Simulation summary

rhombohedral LaAlO3 (R-3c) | RPBE | unit cell volume (hexagonal axes): 340.8 Å³ | number of formula units Z: 6 | volume per atom: 11.36 Å³
Ba3Al2In4 (C2/m) | r2SCAN | volume of the unit cell (18 atoms): 584.8 Å³
MnScCrO8 (Pmmn) | r2SCAN+rVV10 | unit cell volume (Z = 2): 371.4 Å³
Mo5B4C (P-4m2) | r2SCAN | unit-cell volume: 103.8 Å³ | number of formula units Z: 1 | volume per atom: 10.38 Å³
B2NAs (R3m) | PET-OMat-S (machine-learned potential) | unit cell volume (hexagonal axes, Z = 3): 119.1 Å³ | volume per atom: 9.927 Å³
CaHg2 (P6/mmm) | r2SCAN | unit-cell volume (Z = 1): 75.66 Å³
TiFeCoAl (P4/nmm) | PBEsol | unit cell volume: 94.64 Å³ | number of atoms in the cell: 8
Al5AsSb4 (R3m) | PET-OMAD-S (machine-learned potential) | cell volume (hexagonal axes): 835.1 Å³ | number of atoms in the cell: 30